DFT results

We ran DFT (r2SCAN) on SrAl4 (space group I4/mmm) and found that its cell volume is 222.4 Å³, its number of atoms in the cell is 10 and its volume per atom is 22.24 Å³.
When Sr2CoO4 (space group Pmmn) is calculated with r²SCAN+U, the cell volume (Z = 4) is 367.4 Å³.
We ran PET-OMat-S (machine-learned potential) on intermetallic Ba₂PtCuZn₆ (space group R3̄m) and found that its cell volume (hexagonal axes, 30 atoms) is 679.8 Å³.
When Cu (space group R-3m) is calculated with vdW-DF3-opt1, the cell volume (hexagonal axes, 9 atoms) is 102.0 Å³.
We ran SG4 on intermetallic TiPtAg (space group P4/nmm) and found that its cell volume (6 atoms) is 95.23 Å³.
When intermetallic Pd₃FeAg₂ (space group P4/mmm) is calculated with DFT (PBEsol) (remark: doubtful: it relaxed to a cell whose proportions differ from the given one's by over 8%), the cell volume (Z = 1) is 88.66 Å³.
We ran DFT (r2SCAN) on Tb₂OsAl₄Si₂ (terbium osmium aluminum silicide) (space group I4/mmm) and found that its cell volume is 342.2 Å³, its number of formula units Z is 2 and its volume per atom is 19.01 Å³.
When intermetallic PtBe (space group P2₁3) is calculated with DFT (r2SCAN), the cell volume is 94.56 Å³ and the number of formula units Z is 4.
We ran DFT (r2SCAN) on CuCr₂O₄(SO₄)₂ (space group P2₁/c) and found that its cell volume (68 atoms) is 818.7 Å³.
We ran r²SCAN+rVV10 on VClF₃ (space group Aea2) and found that its cell volume is 318.0 Å³ and its number of atoms in the cell is 20.
When intermetallic CaRhBi₂ (space group Cmcm) is calculated with r²SCAN+rVV10, the cell volume (16 atoms) is 394.6 Å³ and the volume per atom is 24.66 Å³.
When NbMo₃S₇Se (space group P3m1) is calculated with HSE06+D3(BJ), the cell volume (Z = 1) is 206.9 Å³ and the volume per atom is 17.24 Å³.